Simulation summary

Crystal  Symmetry  Case  Functional  Remark  Result
triclinic LuBa2O5  P1  -  DFT-r2SCAN  the magnetic order is undecided  net moment 0.06 μB/atom
trigonal Zn7Cu2  P-31m  -  DFT-r2SCAN  metallic, and in good metals electrons carry most of the heat  bulk over shear modulus 3.56; longitudinal sound speed 4.27 km/s; transverse sound speed 1.93 km/s; mean sound speed 2.18 km/s; Debye temperature 274 K; minimum lattice thermal conductivity 0.81 W/(m K)
tetragonal Zr2Si  I4/mcm  +1.5% axial strain along [001] at fixed cross-section  DFT-HSE06  -  density of states within about 0.2 eV of the Fermi level 0.291 states/eV per atom
wurtz-stannite GaCd2AgS4  -  -  DFT-r2SCAN  -  Frohlich mass (hole) 1.1 m_e; Frohlich mass (electron) 0.17 m_e
orthorhombic PdZr4N2  Cmcm  -  DFT-r2SCAN  -  field gradient Vzz (N) -0.19 ×10²¹ V/m²; field gradient's asymmetry (N) 0.90; quadrupole coupling size (N) 0.092 MHz; highest NQR line (N) 0.090 MHz
monoclinic Rh2Ba8F  C2/m  -  r2SCAN+rVV10  -  cohesive energy 3.41 eV/atom; density 4.44 g/cm³
amorphous silicon-carbon-hydrogen (60 at.% Si, 13 at.% C and 27 at.% H, density 1.908 g/cm³)  -  -  r2SCAN+rVV10  a learned potential made the glass; the alloy has partly unmixed  pressure -1.4 GPa
orthorhombic Ir5Ta3  Cmmm  Ag atom occupying an Ir lattice site (site 1 of 3), 1 out of 20  DFT-PBEsol  -  density of states within about 0.4 eV of the Fermi level 0.697 states/eV per atom
orthorhombic Ag2Na4AsP  Amm2  -  DFT-r2SCAN  -  energy above hull 1 meV/atom; cohesive energy 2.49 eV/atom; density 3.89 g/cm³
C40 VSi2  P6422  -  DFT-r2SCAN  the magnetic order is undecided  largest atomic moment 0.18 μB; magnetisation 0.06 T; size of the spin polarisation at Fermi level 16 %; lead of parallel spins over the best other order 1 meV per magnetic atom
tetragonal InIr5Ca2Si2  P4/mbm  -  DFT-r2SCAN  -  volume 16.6 Å³/atom
tetragonal Sr3GeO5  P4/ncc  Sr self-interstitial  r2SCAN with HSE06 band edges  further charges may be stable  zero phonon line (hole capture at charge 0) 2.99 eV; relaxation energy (hole capture at charge 0) 1.36 eV; mean phonon energy (hole capture at charge 0) 51 meV; classical barrier to nonradiative capture (hole capture at charge 0) 0.49 eV; emission peak if radiative (hole capture at charge 0) 1.63 eV
rhombohedral TlRuS2O8  R-3  -  DFT-r2SCAN  -  energy of formation -1.30 eV/atom
tetragonal Ba3CS  I41/amd  -  DFT-r2SCAN  -  energy of formation -0.93 eV/atom
half-Heusler SnInLi  -  -  r2SCAN + spin-orbit coupling  The undoped crystal's own electrons and holes change the coefficient by 10 μV/K or more up to 10²⁰ per cm³ at 300 K, up to 10²⁰ at 600 K and up to 10²⁰ at 900 K, and the second set's often at heavier doping and lower temperature too. Those values, of which some even have their sign reversed, hang on the overlap, and on giving electrons and holes the same relaxation time. r2SCAN can close a real gap. HSE06 gives these bands no gap  undoped Seebeck coefficient (300 K) -20 μV/K; undoped Seebeck coefficient (600 K) -30 μV/K; undoped Seebeck coefficient (900 K) -36 μV/K
hexagonal Cu4Hf3Ge2  P-62m  -  PBEsol + spin-orbit coupling  -  plasma energy 2.3 eV; root mean square Fermi speed 0.28 ×10⁶ m/s; states of both spins at Fermi level 0.39 per eV per atom; electron phonon coupling lambda 0.30; transport electron phonon coupling 0.32; phonon energy below which half of the transport coupling lies 15 meV
monoclinic Cs2Mo3O19P5  P21/m  -  DFT-HSE06  -  calculated least direct gap 1.24 eV
příbramite (CuSbSe2)  Pnma  -  optB86b-vdW  -  density 6.13 g/cm³; energy above competing phases 62 meV/atom
rhombohedral Ga4RhNi3  R3  -  DFT-r2SCAN  -  energy of formation -0.44 eV/atom
monoclinic AuLiSb2  C2/m  -  DFT-PBEsol  doubtful: it relaxed to a cell whose proportions differ from the given one's by over 8%  lowest optical phonon at the zone centre (negative if imaginary) 67.37 cm⁻¹
P42/nmc HfO2(100)/P-3m1 La2O3(0001) interface  -  -  r2SCAN+rVV10 with HSE06 band edges  -  valence offset (film less substrate) -0.420 eV; conduction offset (film less substrate) 0.611 eV
triclinic NbLi4RbO5  P-1  -  r2SCAN + spin-orbit coupling  -  valence spin splitting 0.00 meV; valence spin splitting coefficient α 0.00 eV Å; conduction spin splitting 0.00 meV; conduction spin splitting coefficient α 0.00 eV Å
orthorhombic PdLaGeSi  Cmcm  -  DFT-r2SCAN  -  electrons per atom (filled shells, Ge 4s) 1.4; band centre from the Fermi level (filled shells, Ge 4s) -8.64 eV; electrons per atom (filled shells, Ge 4p) 2.8; band centre from the Fermi level (filled shells, Ge 4p) -2.77 eV; electrons per atom (filled shells, Si 3p) 2.7; band centre from the Fermi level (filled shells, Si 3p) -3.43 eV
orthorhombic PtSSe  I212121  -  optB88-vdW  -  volume 21.0 Å³/atom
Tl4CeU3S12  Im-3m  -  r2SCAN+rVV10  -  energy above hull 106 meV/atom; cohesive energy 4.62 eV/atom; density 6.15 g/cm³; formation energy with spin-orbit coupling -1.168 eV/atom
hexagonal Ti5P3O  P63/mcm  -  DFT-r2SCAN  -  electrons per atom (filled shells, Ti 3d) 3.0; band centre from the Fermi level (filled shells, Ti 3d) -2.50 eV; electrons per atom (filled shells, P 3p) 3.8; band centre from the Fermi level (filled shells, P 3p) -4.69 eV; electrons per atom (filled shells, O 2p) 4.9; band centre from the Fermi level (filled shells, O 2p) -6.93 eV
largely disordered Pb3Ca on ZrO2  -  -  r2SCAN with HSE06 band edges  a learned potential made the glass; doubtful  hole barrier 4.261 eV
Sn2GeSiO8  C2/m  -  DFT-PBEsol  -  calculated band gap 1.44 eV
orthorhombic Cu2Er2O5(100) surface  Pna21  half a layer of O termination above Cu, Er, half a layer of O, O, 2 O, Er, Cu, Cu, Er, 2 O, O, 2 O, Er, Cu, Cu, Er, 2 O, O, 2 O, Er, Cu, Cu, Er, 2 O and O, from the bulk band edges  DFT-r2SCAN  4f levels left out  surface electron affinity 4.31 eV
monoclinic MoWV2C3  Cm  -  DFT-r2SCAN  -  states at the Fermi level 0.50 per eV per atom
Ta3Nb2Fe  Cmmm  neutral Ta vacancy (next to 2 Fe, 6 Nb and 6 Ta), 24-atom cell  DFT-r2SCAN  -  mean outward shift of the defect site's first shell of neighbours -0.037 Å; largest shift of a host atom 0.129 Å
cubic PtHfSi  F-43m  -  WC  -  mean electron mass 1.04 m_e